At the r2SCAN+rVV10 level, monoclinic Cl1 H3 K1 O4 P1 [P21] shows a magnetic moment per formula unit of 0.00 μB. According to r2SCAN, monoclinic Mn1 Rh1 Te4 [P21/m] (remark: the magnetic order is undecided) has a net moment per formula unit of 3.49 μB. According to PBEsol, SrVSb2 [R-3m] (remark: another spin order may be lower) has a magnetic moment of 1.42 μB per formula unit. According to r2SCAN+rVV10, rhombohedral Bi4 Ge1 Hg2 [R3m] has a total magnetic moment per formula unit of 0.00 μB. At the r2SCAN level, Ba3FeO4F [I4/mcm] shows a net magnetic moment of 0.00 μB/formula unit. At the r2SCAN level, CsInO2 [P4/nmm] shows a total spin moment of 0.00 μB/formula unit. According to r2SCAN+U, monoclinic Al1 Cr1 Na2 O4 [P2/m] has a magnetic moment of 0.00 μB/formula unit. At the r2SCAN+U level, tetragonal Cd1 Cu1 F4 [I4/mcm] shows a net magnetic moment per formula unit of 0.00 μB. According to PBEsol, hexagonal Au3 In2 Tb1 [P63/mmc] (remark: 4f moments left out) has a total spin moment of 0.00 μB/formula unit. According to OFR2, CsCl-type NiMn has a net magnetic moment of 4.46 μB per formula unit. At the PBE+U level, monoclinic Co3 Li2 O8 W1 [Cc] shows a total magnetic moment per formula unit of 0.00 μB. According to PBE, monoclinic Hf1 N2 O4 Ta2 [C2/c] has a net magnetic moment of 0.00 μB per formula unit. According to r2SCAN+U+rVV10, CrSnF7 [Imma] has a magnetic moment of 0.00 μB per formula unit. At the vdW-DF-cx level, Pb4FeSb6S14 [P21/c] (remark: it relaxed far from the starting structure) shows a net magnetic moment of 0.00 μB per formula unit. According to r2SCAN, Ba3SiO [Pnma] has a net moment per formula unit of 0.00 μB. At the r2SCAN+rVV10 level, Al2GeSiTe6 [P31m] shows a total magnetic moment of 0.00 μB/formula unit.